Simulation summary

* hexagonal perovskite Ba<sub>5</sub>Nb<sub>4</sub>O<sub>15</sub>: DFT (r2SCAN) E<sub>form</sub> -3.21 eV atom⁻¹
* Mg<sub>4</sub>IrAu<sub>2</sub> (R-3m, no. 166): DFT (r2SCAN) calculated band gap with SOC 0.00 eV